Formula, Symmetry, Case, Method, Result
HfMnSi, P6̄2m, -, DFT (r2SCAN), calculated E_gap with SO coupling 0.00 eV
Na₂TiO₃, C2/c, -, hybrid DFT (HSE06), atomic volume 13.3 Å^3/atom
La3PtSi3, Imm2, -, DFT (r2SCAN), saturation magnetization 0.042 T; spin polarization ratio at the Fermi level 23 %
Ce(SeO3)2, P21/c, -, DFT (r2SCAN), O 2p orbital occupancy per atom 4.8; occupied O 2p band centre relative to the VBM -2.51 eV
Bi₂GaTaO₇, Imma, -, r2SCAN + spin-orbit coupling, spin splitting of the valence band 0.00 meV; α (VB spin splitting) 0.00 eV Å; SOC-induced conduction-band spin splitting 0.00 meV; conduction-band spin-splitting coefficient α 0.00 eV Å
Th₄N₄BrCl₃, I4mm, -, DFT-PBEsol, electron effective mass m* 0.64 m_e
MoReS₂Te₂, Imm2, +0.8% biaxial strain in the (001) plane, DFT (r2SCAN), cell length a 7.082 Å; b 7.409 Å; lattice constant c 10.22 Å; D_calc 7.452 g/cc; mean NN distance 2.496 Å; distance from tellurium to the closest atom in its first coordination shell 2.794 Å
CsSn₃BiSb₂, Pnma, "temperature: 900, bands: hse06, carriers: electrons, doping: 19", r2SCAN's bands fitted to HSE06's (with spin-orbit coupling), "band-gap energy of the bands employed, from HSE06 with spin-orbit coupling (SOC) 0.69 eV"